First-principles data

* Sc11Ir4 (space group Fm-3m): r2SCAN W_adh with Cu(111) (DFT, r²SCAN) 2.56 J m⁻²